Calculated properties

Formula, Space group, Case, Method, Computed band gap [eV]
Mg2AuAl3, Cmcm, no spin, r2SCAN, 0.00